Sc2AlN3 (I4/mmm) by revPBE -> calculated smallest direct gap 0.481 eV
GaB₃P₄ (P-43m, no. 215) by PBE+D3(BJ) (remark: doubtful: it includes the strain energy of another functional's geometry) -> energy of mixing from BP and GaP in the F-43m structure 228.6 meV/atom